Computed values

We ran DFT-r2SCAN on hexagonal Ca6Pd2Si in P-62m and found that its E above hull is 75 meV atom⁻¹, its cohesive energy of the solid is 3.29 eV per atom, its DOS at E_F is 0.60 per eV per atom, its unenhanced Sommerfeld coefficient γ is 12.69 mJ/(mol K²) and its ρ is 3.23 g/cm3.

When cubic Ti6AuZn in Pm-3 is calculated with DFT-r2SCAN, the E above hull is 10 meV atom⁻¹, the cohesive energy of the solid is 4.38 eV per atom, the DOS at E_F is 1.07 per eV per atom, the unenhanced Sommerfeld coefficient γ is 20.16 mJ/(mol K²), the ρ is 7.00 g/cm3 and the E_form (SOC) is -0.271 eV per atom.

When monoclinic IrSiSe in P2_1/c is calculated with DFT-r2SCAN, the constant-volume heat capacity (Cv, 50 K) is 12.3 J/(mol K), the constant-volume heat capacity (Cv, 100 K) is 35.1 J/(mol K), the constant-volume heat capacity (Cv, 200 K) is 57.9 J/(mol K), the constant-volume heat capacity (Cv, 298 K) is 66.0 J/(mol K), the constant-volume heat capacity (Cv, 600 K) is 72.3 J/(mol K) and the constant-volume heat capacity (Cv, 1000 K) is 73.8 J/(mol K).

When Si0.78N0.17O0.05 glass (2.291 g/cm3) is calculated with r²SCAN+rVV10 (remark: a learned potential made the glass), the vibrational entropy at 300 K is 2.12 k_B per atom and the zero-point energy is 73.1 meV atom⁻¹.